Calculated properties

Calculations on Eu3Zn2Sb3O14 (space group R-3m, #166) with r2SCAN yield a μ_0M_s of 0.76 T.
With r2SCAN, we obtain for CaNi4Cu (space group F-43m, #216) an atomic volume of 13.2 Å3/atom.
With r2SCAN with spin–orbit coupling, we obtain for Ba4YCuW2O12 (space group P4/mmm, #123) (remark: The undoped crystal's own electrons and holes change the coefficient by 10 μV/K or more up to 10²⁰ per cm³ at 300 K, up to 10²¹ at 600 K and up to 10²¹ at 900 K, and the second set's often at heavier doping and lower temperature too. Those values, of which some even have their sign reversed, hang on the gap, and on giving electrons and holes the same relaxation time. r2SCAN usually makes a gap too narrow. HSE06 gives these bands a gap of 1.37 eV) a Seebeck coefficient along a at zero doping and T = 300 K of -95 uV/K, a Seebeck coefficient along a at zero doping and T = 600 K of -78 uV/K, a Seebeck coefficient along a at zero doping and T = 900 K of -75 uV/K, an intrinsic c-axis thermopower at 300 K of 603 uV/K, an intrinsic c-axis thermopower at 600 K of 444 uV/K and an intrinsic c-axis thermopower at 900 K of 351 uV/K.
With r2SCAN, we obtain for CsBe2F5 (space group P4132, #213) a calculated E_g of 8.24 eV.
With HSE06+D3(BJ), we obtain for AsPO2F6 (space group P-1, #2) (external pressure of 2 GPa) a calculated E_g of 7.45 eV.
With r2SCAN, we obtain for Pt2BiTe (space group P-6m2, #187) a d_NN(Pt–Pt) of 2.75 Å, a minimum Pt–Te interatomic distance of 2.85 Å and a minimum Pt–Bi interatomic distance of 2.86 Å.
With r2SCAN+rVV10 with HSE06 band edges, we obtain for an orthorhombic Sc2S3(001)/pyrochlore-type La2Zr2O7(110) junction a valence band discontinuity ΔE_v (positive if higher in the film) of 1.82 eV and a conduction band discontinuity ΔE_c (positive if higher in the film) of -1.79 eV.
With r2SCAN, we obtain for Ti2TaRu (space group P4/mmm, #123) an electronic DOS at the Fermi energy of 0.90 per eV per atom.
Calculations on NaCl-type CaSe with r2SCAN+rVV10 shifted to the HSE06 gap yield a direct-transition absorption onset at α = 10 × 10⁴ cm⁻¹ of 4.09 eV, an α_dir(589 nm) of 0.00 per μm and an ideal solar cell efficiency η (thickness L = 0.5 μm, direct absorption) of 0.0 %.
With r2SCAN+rVV10, we obtain for PuI2F4 (space group P-1, #2) a formation energy per atom of -2.70 eV per atom.
Calculations on a neutral P antisite on the As site (P_As) in a sheet of AsP5 (calculated in a cell of 30 atoms) with r2SCAN (remark: doubtful) yield a valence band maximum below the vacuum level of 5.35 eV.
With r2SCAN+rVV10, we obtain for IrBi4 (space group R-3m, #166) a reflectivity (450 nm) of 48 %, a reflectivity (550 nm) of 50 %, a reflectivity (633 nm) of 50 % and a reflectivity (650 nm) of 49 %.
Calculations on Li4RhAg3 (space group R-3m, #166) with PBEsol (remark: without LO-TO splitting) yield a highest phonon wavenumber at q = 0 (without LO–TO splitting) of 439 cm^-1.
Calculations on a TiB2/GaN(000-1) Schottky junction with r2SCAN yield an areal energy density of the interface of 1.96 J m⁻².
Calculations on N substituting for O (N_O) in amorphous ZnSnO3 (⟨…⟩ over sites) with r2SCAN (remark: the same calculation in HSE06 failed its lab check; a learned potential made the glass) yield a (1+/0) donor level above the valence band of 0.51 eV, a (0/1-) acceptor level above the valence band of 0.92 eV and a (1+/1-) transition level above the valence band of 0.71 eV.
With r2SCAN, we obtain for Sr2GeO4 (space group Ama2, #40) (-3% biaxial (010) strain at constant perpendicular cell length) a calculated minimum direct energy gap of 4.070 eV.